- orthorhombic ScVO2Br2 in Pmm2, orthorhombic: r²SCAN+U+rVV10 average spin moment m_s per V site including the moments it induces 2 μ_B
- orthorhombic Ca2CdPBi in Cmc21, orthorhombic, uniaxial [100] strain of -1.5%: DFT-HSE06 computed energy gap 0.7 eV
- orthorhombic Al4GaNP4 in Imm2, orthorhombic, uniaxial [001] strain of +1%: DFT-r2SCAN harmonic average of the effective mass of holes over crystal directions 0.439 mₑ, total energy per atom referenced to zero strain 0.539 meV/atom, tension-positive uniaxial stress 0.983 GPa
- HgSn2As2 in R-3m: r²SCAN+rVV10 E_form 0.0 eV atom⁻¹
- tetragonal Sr2RuZrO6 in P4/mmm, tetragonal: SevenNet-l3i5 (machine-learned potential) K_0 161 GPa
- hexagonal AgAlO2 in P63/mmc, hexagonal, -0.75% isotropic strain within the (11-20) plane: GAM ε_s 11
- Chevrel-phase MgMo3Se4 in P-1: DFT-r2SCAN E_hull 0.0 meV/atom, E_coh 4.38 eV atom⁻¹, ρ_calc 6.24 g cm⁻³
- Rb2CdF2Br2 in I4/mmm: WC (remark: doubtful) harmonic average of the effective mass of holes over crystal directions 2.139 mₑ
- orthorhombic LiAgThTe3 in Cmcm, orthorhombic: r²SCAN+rVV10 E_hull 45 meV/atom, E_coh 4.10 eV atom⁻¹, ρ_calc 6.71 g cm⁻³, formation energy E_f calculated with spin–orbit coupling (SOC) -0.988 eV atom⁻¹
- Cs2PSe5 in P-1: r²SCAN and r²SCAN+rVV10 ε_s 7
- cubic CaPbF6 in Fm-3m, cubic, P = 2 GPa: G0W0+BSE binding energy of the lowest Q = 0 exciton 3.089 eV, spectral position of the lowest-energy bright exciton 5.261 eV, real part of the complex refractive index at 589 nm with excitonic effects 1.447
- orthorhombic GaVO4 in Cmcm, orthorhombic, Cl_O defect, 8f (0, 0.24, 0.03): r²SCAN with HSE06 band edges (remark: further charges may be stable) zero-phonon line for hole capture in charge state 0 2.89 eV, relaxation energy for hole capture in charge state 0 0.93 eV, average phonon energy for hole capture in charge state 0 71 meV, lower bound on the Huang–Rhys factor S for hole capture in charge state 0 13.1, classical hole capture barrier from the configuration coordinate diagram (initial charge 0) 1.04 eV, photoluminescence peak energy for radiative recombination of a valence-band hole with the defect in charge state 0 1.97 eV